Within r2SCAN, Hf$_6$RhSb$_2$ (space group P$\bar{6}$2m) is found to have an interband ε2 (0.5 eV) of 35, an interband ε2 (0.75 eV) of 34, an interband ε2 (1 eV) of 26, an interband ε2 (1.25 eV) of 26, an interband ε2 (1.5 eV) of 31 and an interband ε2 (2 eV) of 21.
Zr$_6$SnBi (space group Pm$\bar{3}$) was studied in r2SCAN, where its interband ε2 (3 eV) equals 14 and its interband ε2 (5 eV) equals 10.